First-principles data

Task: estimate the SevenNet-0 (machine-learned potential) result for bracewellite (HCrO₂).
Answer: unit-cell volume (16 atoms) 137.4 Å³

Task: estimate the PBE result for V₂TaNbO₈ [Pm, no. 6].
Answer: cell volume V 135.8 Å³, number of atoms in the cell 12 and volume per atom 11.32 Å³

Task: estimate the HISS result for Nb₆MnTl [Pm3̄, no. 200].
Answer: volume of the unit cell (8 atoms) 138.0 Å³

Task: estimate the r2SCAN+rVV10 result for Cd₄Se₃S [Pmn2₁, no. 31].
Answer: unit cell volume 440.3 Å³ and number of atoms in the cell 16

Q: What does GAM give for MoSi2-type Ti₂Pd?
A: The unit cell volume is 98.52 Å³ and the number of formula units Z is 2.

Task: estimate the PBE result for SrZrO₂Se [P4/mmm, no. 123].
Answer: unit-cell volume (Z = 1) 97.16 Å³ and volume per atom 19.43 Å³

Q: What does r2SCAN give for NbVW [Cmme]?
A: The unit cell volume (Z = 4) is 188.0 Å³ and the volume per atom is 15.67 Å³.

Task: estimate the PBE+D3(BJ) result for Al₃PAsSb [P3m1, no. 156].
Answer: volume of the conventional unit cell (6 atoms) 143.1 Å³

Task: estimate the PBE+D3 result for rock-salt tin telluride.
Answer: volume of the unit cell 250.7 Å³ and number of formula units Z 4

Q: What does HSE06 give for HfRu₂Ti [P4/mmm, no. 123]?
A: The volume of the conventional unit cell is 62.43 Å³, the number of formula units Z is 1 and the volume per atom is 15.61 Å³.

Task: estimate the LDA result for Fe2PtCoNi4 [P4/mmm].
Answer: unit cell volume (8 atoms) 87.34 Å³

Task: estimate the r2SCAN+rVV10 result for CuP₄Se₃Cl [P2₁/c, no. 14].
Answer: cell volume V 864.0 Å³ and number of formula units Z 4

Task: estimate the r2SCAN result for Na2Au2Zn [I4/mmm].
Answer: unit cell volume 244.8 Å³ and number of formula units Z 2

Q: What does r2SCAN give for NaBe₂(BO₃)F₂ (NBBF) [C2, no. 5]?
A: The unit cell volume (Z = 2) is 182.2 Å³.

Q: What does r2SCAN50 give for Zn₄TaNbN₆ [Cm, no. 8]?
A: The unit cell volume is 297.9 Å³ and the number of atoms in the cell is 24.

Task: estimate the r2SCAN result for Ta2AlC MAX phase [P63/mmc].
Answer: unit cell volume 114.1 Å³, number of atoms in the cell 8 and volume per atom 14.26 Å³

Task: estimate the HSEsol result for Cu8Be15InGa8Te32 [P-4].
Answer: conventional cell volume (64 atoms) 1583 Å³ and volume per atom 24.74 Å³

Task: estimate the HSE06 result for PbSe₂ (lead diselenide) [Pa3̄, no. 205].
Answer: conventional cell volume (12 atoms) 379.1 Å³ and volume per atom 31.59 Å³

Task: estimate the rSCAN result for zinc-blende aluminum phosphide [F4̄3m, no. 216].
Answer: unit cell volume (Z = 4) 163.9 Å³

Task: estimate the PBEsol result for Ga₂AlBN₄ [Cm, no. 8].
Answer: unit cell volume 155.0 Å³ and number of formula units Z 2

Task: estimate the r2SCAN result for MgIn₂N₂ [R3̄m, no. 166].
Answer: conventional cell volume (hexagonal axes) 217.8 Å³ and number of formula units Z 3

Q: What does LDA+U give for ZnCd₄S₂Te₃ [R3m, no. 160]?
A: The volume of the conventional unit cell (hexagonal axes) is 837.6 Å³ and the number of formula units Z is 3.

Task: estimate the HSE06 result for CsNa₂CuO₂ [Fmmm, no. 69].
Answer: conventional cell volume (Z = 4) 431.5 Å³

Task: estimate the PET-OMat-S (machine-learned potential) result for Hf₄Co₂NiIr [Pmm2, no. 25].
Answer: volume of the unit cell 265.1 Å³ and number of formula units Z 2

Task: estimate the rev-vdW-DF2 result for InFePI [P4mm, no. 99].
Answer: cell volume (Z = 1) 99.51 Å³

Task: estimate the PBE result for zinc-blende gallium antimonide.
Answer: unit cell volume 242.3 Å³ and number of atoms in the cell 8

Q: What does PBEsol give for Ru₂PtNi [R3m, no. 160]?
A: The conventional cell volume (hexagonal axes, Z = 3) is 158.1 Å³.

Q: What does r2SCAN+rVV10 give for RbNaCrSe₂ [P2₁/m, no. 11]?
A: The cell volume is 261.4 Å³ and the number of atoms in the cell is 10.

Q: What does r2SCAN give for Mn₂Pd₂H [Cmce, no. 64]?
A: The unit cell volume (Z = 4) is 250.6 Å³.

Task: estimate the TM result for Cd₂SiO₄ (cadmium orthosilicate) [I4/mmm, no. 139].
Answer: conventional cell volume 147.6 Å³ and number of atoms in the cell 14

Task: estimate the PBEsol result for Sn₄SiC₃ [P3m1, no. 156].
Answer: unit cell volume (Z = 1) 138.1 Å³ and volume per atom 17.26 Å³

Q: What does PBE give for HfTiSi₂ [Pmn2₁, no. 31]?
A: The volume of the unit cell is 128.4 Å³, the number of formula units Z is 2 and the volume per atom is 16.05 Å³.